Crystal	Space group	Functional	Remark	Formation energy [eV/atom]
Bi4Sc4Se8TeS3	Pm	r2SCAN+D3(BJ)	doubtful: it includes the strain energy of another functional's geometry	-1.15
spinel Y2CdSe4	-	r2SCAN+rVV10	-	-1.77
Mg3Se2Te	Cc	DFT (LDA)	doubtful: it includes the strain energy of another functional's geometry	-1.09
LaRhAg2	I4/mmm	DFT (r2SCAN)	-	-0.38
Ni2PdF8	C2/m	r2SCAN+U	-	-1.87
Nb3CoAl3Ge2	P-62m	DFT (r2SCAN)	-	-0.40
Sr2AuGe2	C2/m	DFT (r2SCAN)	-	-0.74
Zr2Ti3MoC6	P4/mmm	DFT (LDA)	doubtful: it includes the strain energy of another functional's geometry	-0.75
MgTaPd6	P4/mmm	SevenNet-0 (machine-learned potential)	-	-0.54
La3Al2Ge2	Immm	DFT (r2SCAN)	-	-0.81
Zr4O5N2	Amm2	DFT (r2SCAN)	-	-3.03
Ba6Pt2Au	P-31m	DFT (r2SCAN)	-	-0.68